First-principles data

α-PtI4 by r²SCAN+rVV10 shifted to the HSE06 gap -> calculated offset of the absorption onset above the band gap 0.12 eV, direct optical absorption onset E_onset at 10 μm⁻¹ 1.67 eV, absorption coefficient at 589 nm from direct transitions 52 per μm, ideal PCE at 0.5 μm absorber thickness (direct transitions only) 29.7 %
ErB2C2 [P4/mbm, tetragonal], (100) surface, terminated by a half-occupied layer of Er over B by DFT-r2SCAN -> workfunction 2.33 eV
Ag2TaNbO6 [R3] by DFT-HSE06 (remark: without LO-TO splitting) -> highest Γ-point phonon frequency 930 cm-1
SrAu(SeO3)2 [C2/c, monoclinic] by DFT-r2SCAN -> conduction-band effective mass 9.10 m_0
Sr2Cu3O5 [Immm, orthorhombic], (001) surface, terminated by SrO over CuO, from the bulk band edges by DFT-HSE06 -> surface electron affinity 1.46 eV
AgSbSe2 [Pnma, orthorhombic] by r²SCAN+rVV10 -> magnetic moment 0.00 μB/atom
ZrCuSiAs-type LaZnAsO [P4/nmm, tetragonal], O 1s, reference: IrO2, in space group 136 by DFT-r2SCAN -> core-level binding energy referenced to the VBM 529.29 eV, core-level shift -0.71 eV, initial-state BE shift -1.67 eV, core-hole screening contribution to the binding energy shift 0.97 eV
K5AuO2Se [P4/mmm, tetragonal] by HSE03+SOC -> lowest ω_opt(Γ) (< 0 if imaginary) 58.29 cm-1
BaSr2Pd2 [P4/mbm, tetragonal] by DFT-r2SCAN -> barium electric field gradient (Vzz) 8.76 ×10²¹ V/m², ηQ(Ba) 0.00, absolute value of eQV_zz/h at the barium nucleus 50.0 MHz, highest Ba NQR frequency 25.0 MHz, strontium electric field gradient (Vzz) 6.56 ×10²¹ V/m², ηQ(Sr) 0.03
ordered TaW0.5Mo1.5 [Amm2, orthorhombic] by EAM (force field) -> lowest ω_opt(Γ) (< 0 if imaginary) 93.21 cm-1
Sr2DyRuO6 [P21/c, monoclinic] by DFT-r2SCAN -> pressure coefficient of the highest-frequency mode 6.2 cm-1/GPa, γi of the highest-frequency mode 1.24, minimum mode Grüneisen parameter γ_min (ω ≥ 50 cm-1) 0.51, elastic bulk modulus 152 GPa
RbLiMnSe2 [I-4m2] by r²SCAN+rVV10 -> n-type DOS effective mass 1.7 m_0, electron effective density of states (Nc) at 300 K 5.4e+19 per cm³, gap to the next-higher conduction band in the same spin channel 0.04 eV, hole effective mass mp* 1.0 m_0, hole DOS mass mdh 1.0 m_0, Nv at 300 K 2.6e+19 per cm³
HfCrAl6 [P4/mmm] by DFT-r2SCAN -> E_f -0.30 eV atom⁻¹
InAsO4·H2O [P-1, triclinic] by DFT-r2SCAN -> mean force-constant self-term for In 269 N/m, mean force-constant self-term for H 251 N/m, mean force-constant self-term for As 787 N/m, mean force-constant self-term for O 329 N/m
NbPd9Ga2 [P4/mmm, tetragonal] by DFT-r2SCAN -> mean Bader charge on niobium atoms 1.56 e, mean Bader charge on palladium atoms -0.32 e, mean Bader charge on gallium atoms 0.66 e
YNiB2 [Amm2, orthorhombic], ε_[100] = +2.25%, uniaxial by DFT-r2SCAN -> lowest ω_opt(Γ) (< 0 if imaginary) 141.6 cm-1
CaSn2Sb [P4/mmm, tetragonal], -4.5% biaxial (001) strain at constant perpendicular cell length by PET-OMat-S (machine-learned potential) -> lowest ω_opt(Γ) (< 0 if imaginary) 63.58 cm-1
Ag6Mo10O33 [P-1, triclinic] by BLYP (remark: it relaxed far from the starting structure) -> E_f -1.75 eV atom⁻¹
C9H7N3O [C2/c] by r²SCAN+rVV10 -> mh at 3° to [001] 12 m_0
Ni2Si [P-62m, hexagonal] by DFT-r2SCAN -> mean Bader charge on nickel atoms -0.22 e, mean Bader charge on silicon atoms 0.44 e
TiNH [F-43m] by MS2 -> cell volume per atom 8.5 Å³/atom
Bi2SeS2 [Pnma, orthorhombic] by r²SCAN with the gap of HSE06, with independent particles -> film extinction coefficient at 365 nm 2.28, real part of the film's complex refractive index at 365 nm 4.30
Ta2O2(SO4)3 [Pna21, orthorhombic] by r²SCAN shifted to the HSE06 gap -> direct optical absorption onset E_onset at 1 μm⁻¹ 5.60 eV, calculated offset of the absorption onset above the band gap 0.02 eV, direct optical absorption onset E_onset at 10 μm⁻¹ 5.68 eV, absorption coefficient at 589 nm from direct transitions 0.00 per μm, ideal PCE at 0.5 μm absorber thickness (direct transitions only) 0.0 %
Lu3AlO6 [Cmc21, orthorhombic], interstitial Lu by r²SCAN with HSE06 band edges -> (3+/+) thermodynamic transition level above the valence band edge 3.99 eV, (3+/+) thermodynamic transition level below the conduction band edge 1.80 eV, (+/0) thermodynamic transition level above the valence band edge 5.32 eV, (+/0) thermodynamic transition level below the conduction band edge 0.47 eV, (0/2-) thermodynamic transition level above the valence band edge 5.50 eV, (0/2-) thermodynamic transition level below the conduction band edge 0.29 eV